According to hybrid DFT (HSE06), the (010) face of ordered MgTe0.75S0.25 [Pmn2_1, #31] (Mg2Te2 termination above MgS, from the bulk band edges) has a CBM depth below vacuum of 3.19 eV. According to DFT (r2SCAN), Y2CrIr3 [R-3m, #166] (remark: metallic, and in good metals electrons carry most of the heat) has a B/G of 2.47, a longitudinal acoustic velocity of 4.61 km s⁻¹, a shear wave velocity of 2.36 km s⁻¹, a Debye-averaged speed of sound of 2.65 km s⁻¹, a Debye temperature θD of 302 K and a minimum phonon thermal conductivity of 0.76 W/(m K). According to r2SCAN shifted to the HSE06 gap + spin-orbit coupling, Bi2Hg3S2Cl8 [C2/m, #12] has a refractive index at 589 nm normal to the ab plane of 2.30, an index of refraction for b-polarized light (589 nm) of 2.39 and a real part of the refractive index for E ∥ a at 589 nm of 2.40. According to at 0 K, r2SCAN, Si3As4 [P-43m] has a maximum clamped Pockels coefficient r^S of 4.32 pm/V, a clamped n³r/ε in the optimal direction (ε parallel to the applied field) of 14.649 pm/V and a max. n³r^S of 212.0 pm/V. At the r2SCAN+rVV10 level, C13H17FO2 [C2, #5] shows a conduction-band effective mass of 4.70 m0. According to DFT-PBEsol, the (101) surface of Mg2GeSe4 [I-42m] (10.5 Å film) has a CBM depth below vacuum of 4.34 eV. According to DFT (r2SCAN), Y2Al3Ge2 [C2/m, #12] has an elastic stiffness C11 of 179 GPa, an elastic stiffness C12 of 50.6 GPa, an elastic stiffness C13 of 29.8 GPa, an elastic stiffness C22 of 155 GPa, an elastic stiffness C23 of 60.7 GPa and an elastic stiffness C33 of 150 GPa. According to hybrid DFT (HSE06), YCoRu2C [P4/mmm, #123] has a calculated bandgap energy of 0.00 eV. Measurements on NaCN (Fm-3m) find a refractive index of 1.45 (at 590 nm). According to HSE06+BSE, low-temperature orthorhombic NaCN [Pmmn] has an electron–hole binding energy of the lowest direct excitonic state of 2.940 eV, a lowest optically allowed excitonic transition energy of 4.127 eV and a refractive index at 589 nm including excitonic effects of 1.651. According to DFT (r2SCAN), W2B [I4/mcm, #140] has an average DOS within approximately ±0.2 eV of the Fermi level of 0.535 states/eV per atom. At the r2SCAN+U+rVV10 level, RbLiMnBr4 [P2_1/m, #11] shows a number of 4p electrons per rubidium atom in filled states of 6.0, a DOS-weighted average of E − E_VBM over occupied Rb 4p states of -9.73 eV, a number of 3d electrons per manganese atom in filled states of 5.2, a DOS-weighted average of E − E_VBM over occupied Mn 3d states of -3.10 eV, a number of 4p electrons per bromine atom in filled states of 5.7 and a DOS-weighted average of E − E_VBM over occupied Br 4p states of -1.69 eV. According to MS2, KNaHgTe2 [I-4m2, #119] has a conduction-band effective mass of 0.10 m0. At the r2SCAN+rVV10 level, C22H22Cl2CuN2O8S2 [P-1, #2] shows a me* (DOS) of 12 m0, a conduction-band effective DOS at 300 K of 9.8e+20 per cm³, an E(next same-spin CB) − E(lowest CB) of 1.06 eV, an energy of the opposite-spin conduction band minimum above the CBM of 1.06 eV, a hole density-of-states effective mass of 9.7 m0 and a hole effective density of states (Nv) at 300 K of 7.5e+20 per cm³. At the hybrid DFT (HSE06) level, Hg2PtCu3 [P-3m1, #164] shows a ΔEf of -0.05 eV per atom. According to DFT (r2SCAN), Fr3Mg2H7 [I4/mmm, #139] has a calculated lowest direct bandgap of 3.76 eV, a calculated energy gap including spin-orbit interaction of 3.20 eV and a calculated SOC-corrected minimum direct gap of 3.75 eV. At the DFT (r2SCAN) level, SrZn2Ge2 [I4/mmm, #139] shows a real part of the dielectric constant at a wavelength of 633 nm of -6.1 and an absorptive part ε2 of the complex permittivity for 633 nm light of 8.5. At the DFT (r2SCAN) level, Sc4PS3 [I4/mmm] shows a luminous transmittance of a 10 nm thick film of 81 %, a hyperbolic window width of 0.00 eV and a mean ε2 over 800–2500 nm (interband only, no Drude term) of 12. According to DFT (r2SCAN), Ca2Zn6Al [P-3m1, #164] has a magnitude of CQ(Zn) of 5.46 MHz, a frequency of the uppermost Zn NQR line of 1.62 MHz, an Al-site Vzz of 0.49 ×10²¹ V/m², an EFG asymmetry parameter η at the Al site of 0.00, a magnitude of CQ(Al) of 1.73 MHz and a frequency of the uppermost Al NQR line of 0.519 MHz. According to r2SCAN + spin-orbit coupling, holes in Ca2As [I4/mmm] (remark: The undoped crystal's own electrons and holes change the coefficient by 10 μV/K or more up to 10²¹ per cm³ at 300 K, up to 10²¹ at 600 K and up to 10²¹ at 900 K, and the second set's often at heavier doping and lower temperature too. Those values, of which some even have their sign reversed, hang on the overlap, and on giving electrons and holes the same relaxation time. r2SCAN can close a real gap. HSE06 gives these bands a gap of 0.39 eV) has a Seebeck coefficient at 300 K and a carrier concentration of 1e+18 cm⁻³ of -16 uV/K, a Seebeck coefficient at 300 K and a carrier concentration of 1e+19 cm⁻³ of -14 uV/K, a Seebeck coefficient at 300 K and a carrier concentration of 1e+20 cm⁻³ of 7 uV/K and a Seebeck coefficient at 300 K and a carrier concentration of 1e+21 cm⁻³ of 57 uV/K. According to DFT (r2SCAN), SrMg5Pt2 [Immm, #71] has an unscreened plasma frequency of 5.06 eV, an rms electron group velocity at EF of 6.49 ×10⁵ m/s, an interconnect figure of merit ρλ of 13.9 ×10⁻¹⁶ Ω m², a min. plasma freq. of 4.90 eV, a ħω_p (max) of 5.21 eV and a ρ0λ along the best axis of 13.4 ×10⁻¹⁶ Ω m². According to DFT (r2SCAN), Bi2Cu2O2TeS [P4mm, #99] has a piezoelectric stress coefficient e33 maximized over crystal orientation of 1.51 C/m2, a largest longitudinal piezoelectric modulus d of 17.6 pC/N, a largest shear piezoelectric modulus d of 34.6 pC/N, a magnitude of the hydrostatic piezoelectric strain constant of 15.0 pC/N, an effective g33 along the optimum direction of 43.3 mV m/N and a largest electromechanical coupling k_t² of 6.6 %. According to DFT (r2SCAN), CdSnO2 [I-42d] (on the lattice of CdZnO2) has an average distance from each atom to its closest neighbor of 2.077 angstrom and an average nearest-neighbor distance at the 4-coordinate Sn site of 2.069 angstrom. At the r2SCAN+rVV10 level, a ZnTe(110)/Ta3N5(001) junction shows a W_sep of 0.598 J m-2, a minimum interfacial distance of 1.97 angstrom and an interface dipole potential of 0.230 eV. At the r2SCAN+rVV10 level, C16H8Br4I3S12 [P-1, #2] shows a N(EF) with SOC of 0.12 per eV per atom.